Simulation summary

Calculations on α-Bi2O3 with DFT-r2SCAN yield a unit-cell volume (20 atoms) of 334.0 Å³.
Calculations on Ag3Te2S (Cmcm, no. 63) with r2SCAN+rVV10 yield a unit-cell volume (24 atoms) of 634.3 Å³.